Simulation summary

| formula | space group | system | method | remark | result | experimental value |
|---|---|---|---|---|---|---|
| LaPdAl₆ | P4/mmm | - | r²SCAN | - | ΔE_hull 0.0 meV/atom; cohesive energy 4.24 eV per atom; density of states at the Fermi energy 0.24 per eV per atom; Sommerfeld parameter γ from the bare DOS at EF 4.48 mJ/(mol K²); ρ 4.33 g/cm^3 | - |
| YMg₉ | P-6m2 | element: Y | a learned potential, harmonic, at constant volume, on a structure that the potential relaxed and DFT didn't | - | lattice specific heat Cv at 298 K (harmonic phonons, ML potential) 237 J/(mol K) | - |
| amorphous Zr78Ni22 | - | - | r²SCAN | a learned potential made the glass | vibrational entropy at room temperature 4.65 k_B per atom; phonon zero-point energy 25.1 meV/atom | - |
| TlIO4 | I41/a | - | r²SCAN | - | vib. entropy (50 K) 40.2 J/(mol K); vib. entropy (100 K) 85.2 J/(mol K); vib. entropy (200 K) 149.4 J/(mol K); vib. entropy (298 K) 194.4 J/(mol K); vib. entropy (600 K) 285.6 J/(mol K); vib. entropy (1000 K) 358.2 J/(mol K) | - |
| DyAsSe | Pnma | - | r²SCAN | - | vib. entropy (50 K) 11.7 J/(mol K); vib. entropy (100 K) 40.2 J/(mol K); vib. entropy (200 K) 83.7 J/(mol K); vib. entropy (298 K) 111.9 J/(mol K); vib. entropy (600 K) 163.2 J/(mol K); vib. entropy (1000 K) 201.3 J/(mol K) | - |
| ZrTiTe4 | P2/m | - | r²SCAN+rVV10, quasi-harmonic to first order, at constant pressure, with the electrons' part, if any | - | CP (r²SCAN, T = 300 K) 148.2 J/(mol K) | - |
| Zr₃Co₂Ga₄ | P-6 | - | r²SCAN | - | ΔE_hull 0.0 meV/atom; cohesive energy 4.79 eV per atom; density of states at the Fermi energy 0.43 per eV per atom; Sommerfeld parameter γ from the bare DOS at EF 9.00 mJ/(mol K²); ρ 7.69 g/cm^3 | - |
| ZrVGe | I4/mmm | - | r²SCAN | - | ΔE_hull 0.0 meV/atom; cohesive energy 5.50 eV per atom; density of states at the Fermi energy 0.34 per eV per atom; Sommerfeld parameter γ from the bare DOS at EF 2.40 mJ/(mol K²); ρ 6.94 g/cm^3 | - |
| trinickel nitride (Ni3N) | P6₃22 | uniaxial strain ε = +1% along [1-100] | PBEsol+DMFT | - | electronic specific heat coefficient Cel/T 8.000 mJ/(mol K²) | - |
| SrYSi2 | Amm2 | - | GGA-PBEsol | - | average linear thermal expansion coefficient at room temperature 11.14 10⁻⁶/K; thermodynamic Grüneisen parameter γth at room temperature 1.292; heat capacity at constant pressure (300 K) 95.20 J/(mol K); third-law entropy at 298.15 K 124.08 J/(mol K) | - |
| pyrite-type lead(IV) oxide (PbO2) | - | - | r²SCAN | - | heat capacity Cv at 50 K 15.0 J/(mol K); heat capacity Cv at 100 K 30.9 J/(mol K); heat capacity Cv at 200 K 51.0 J/(mol K); heat capacity Cv at 298 K 61.2 J/(mol K); heat capacity Cv at 600 K 70.8 J/(mol K); heat capacity Cv at 1000 K 73.2 J/(mol K) | PbO2 (P42/mnm): heat capacity 64.64 J/(mol K) (298 K) |
| Ba₂Zn₃InAl₄ | P-4m2 | - | r²SCAN | - | ΔE_hull 46 meV/atom; cohesive energy 2.81 eV per atom; density of states at the Fermi energy 0.38 per eV per atom; Sommerfeld parameter γ from the bare DOS at EF 8.9 mJ/(mol K²); ρ 4.94 g/cm^3 | - |
| Sr₂CoIr | R3m | - | r²SCAN+rVV10 | - | ΔE_hull 47 meV/atom; cohesive energy 4.24 eV per atom; density of states at the Fermi energy 0.60 per eV per atom; Sommerfeld parameter γ from the bare DOS at EF 5.64 mJ/(mol K²); ρ 5.88 g/cm^3; energy of formation including the spin-orbit interaction -0.109 eV per atom | - |
| Ti₆W₅Al | Immm | under uniaxial strain of +3% in the [100] direction, other dimensions fixed | PBEsol+DMFT | - | electronic specific heat coefficient Cel/T 30.47 mJ/(mol K²) | - |
| Ti₈C₄O₃N | R-3m | - | r²SCAN | - | ΔE_hull 5 meV/atom; cohesive energy 6.92 eV per atom; density of states at the Fermi energy 0.37 per eV per atom; Sommerfeld parameter γ from the bare DOS at EF 14.1 mJ/(mol K²); ρ 5.15 g/cm^3 | - |
| Sr₈Ru₃N₈ | C2/m | - | r²SCAN | - | ΔE_hull 10 meV/atom; cohesive energy 4.46 eV per atom; density of states at the Fermi energy 0.50 per eV per atom; Sommerfeld parameter γ from the bare DOS at EF 22.4 mJ/(mol K²); ρ 5.04 g/cm^3 | - |
| YSc₃S₆ | P2₁/m | - | r²SCAN | - | vib. entropy (50 K) 15 J/(mol K); vib. entropy (100 K) 67 J/(mol K); vib. entropy (200 K) 181 J/(mol K); vib. entropy (298 K) 266 J/(mol K); vib. entropy (600 K) 431 J/(mol K); vib. entropy (1000 K) 557 J/(mol K) | - |
| CuAuGe | I-4m2 | - | PET-MAD, harmonic, on a structure that the potential relaxed and DFT didn't | - | ω_upper/ω_lower of the lowest phonon gap (MLIP, 1 if none) 1; MLIP zero-point energy E_ZPE 24.6 meV/atom; harmonic lattice entropy at 298 K from ML force field phonons 121.2 J/(mol K) | - |
| Ba3AmRu2O9 | P63/mmc | - | r²SCAN | - | ΔE_hull 0.0 meV/atom; cohesive energy 5.51 eV per atom; density of states at the Fermi energy 0.13 per eV per atom; Sommerfeld parameter γ from the bare DOS at EF 4.5 mJ/(mol K²); ρ 7.46 g/cm^3 | - |
| Ti₅Mn₄ | P-31m | double counting: fixed, bands: pbesol, kelvin: 600 | PBEsol+DMFT at 600 K with a fixed double counting | - | magnetic-ion character at the poorer band edge in DMFT, set to 0 if gapless or if a wide band determines the gap 0.00 %; electronic heat capacity coefficient by DMFT 54 mJ/(mol K²) | - |
| Ca₂STe | R-3m | - | r²SCAN | - | lowest optical phonon frequency at Γ (imaginary shown as negative) 127.3 cm-1; average linear thermal expansion coefficient at room temperature 14.60 10⁻⁶/K; basal-plane linear expansion coefficient α⊥ at room temperature 15.47 10⁻⁶/K; αc at room temperature 12.86 10⁻⁶/K; thermodynamic Grüneisen parameter γth at room temperature 1.502; heat capacity at constant pressure (300 K) 96.52 J/(mol K) | - |
| Sc₅ZrAs₆ | C2/m | - | r²SCAN | - | ΔE_hull 0.0 meV/atom; cohesive energy 5.15 eV per atom; density of states at the Fermi energy 0.19 per eV per atom; Sommerfeld parameter γ from the bare DOS at EF 5.4 mJ/(mol K²); ρ 5.19 g/cm^3 | - |
| LaScGa | Cmcm | - | r²SCAN | - | ΔE_hull 64 meV/atom; cohesive energy 4.08 eV per atom; density of states at the Fermi energy 0.57 per eV per atom; Sommerfeld parameter γ from the bare DOS at EF 4.05 mJ/(mol K²); ρ 5.16 g/cm^3 | - |
| KGa(SeO₄)₂ | C2/m | - | r²SCAN | - | heat capacity Cv at 50 K 48 J/(mol K); heat capacity Cv at 100 K 107 J/(mol K); heat capacity Cv at 200 K 179 J/(mol K); heat capacity Cv at 298 K 220 J/(mol K); heat capacity Cv at 600 K 270 J/(mol K); heat capacity Cv at 1000 K 288 J/(mol K) | - |
| WRu₃ | P6₃/mmc | - | PBEsol+DMFT | - | electronic specific heat coefficient Cel/T 11.600 mJ/(mol K²) | - |
| W7Mo | Im-3m | - | r²SCAN | - | ΔE_hull 8 meV/atom; cohesive energy 7.67 eV per atom; density of states at the Fermi energy 0.38 per eV per atom; Sommerfeld parameter γ from the bare DOS at EF 7.20 mJ/(mol K²); ρ 18.06 g/cm^3; energy of formation including the spin-orbit interaction 0.006 eV per atom | - |
| Ca₂Mg₃Pd | R-3m | - | r²SCAN | - | ΔE_hull 81 meV/atom; cohesive energy 2.52 eV per atom; density of states at the Fermi energy 0.58 per eV per atom; Sommerfeld parameter γ from the bare DOS at EF 8.16 mJ/(mol K²); ρ 2.92 g/cm^3 | - |
| Na₂Sn₄O₉ | P-3c1 | element: Na | r²SCAN+rVV10, harmonic, at constant volume | - | r²SCAN-calculated harmonic lattice heat capacity Cv at 298 K 286 J/(mol K) | - |
| InTi2Mo | P4/mmm | - | PBEsol+DMFT | - | electronic specific heat coefficient Cel/T 7.760 mJ/(mol K²) | - |
| Cu₃MgAs₄O₁₄ | P1 | element: Cu | harmonic phonons (r²SCAN+U, with PBEsol+U's Born charges) | - | ratio of upper to lower edge of the lowest phonon band gap (r2SCAN+U, 1 if no gap) 1.38; zero-point vibrational energy (ZPVE) calculated with r2SCAN+U 74.2 meV/atom; r2SCAN+U vibrational entropy S_vib at 298 K 438 J/(mol K); phonon heat capacity at 298 K in the harmonic approximation (r2SCAN+U) 398 J/(mol K); centroid of the Cu partial vibrational DOS (r2SCAN+U) 193 cm-1; mean force constant of the copper sublattice at the r²SCAN+U level 190.2 N/m | - |
| Bi₂InTe₄ | R-3m | - | r²SCAN+rVV10, harmonic, at constant volume | - | r²SCAN-calculated harmonic lattice heat capacity Cv at 298 K 172.2 J/(mol K) | - |
| KTi₃O₆ | P2₁/m | - | PBEsol+DMFT | doubtful: the result may have an error that comes from the set-up or the analysis | electronic specific heat coefficient Cel/T 11.70 mJ/(mol K²) | - |